DFT results

At the r2SCAN+U level, Fe3V(PO4)4 (space group Pm) shows a C44 of 57.7 GPa, a C55 of 45.7 GPa, a C66 of 42.9 GPa, a C15 of 0.3 GPa, a C25 of 0.1 GPa and a C35 of -3.6 GPa. At the r2SCAN+U level, NiMnIn2O6 (space group P21/c, #14) shows a C46 of -0.6 GPa.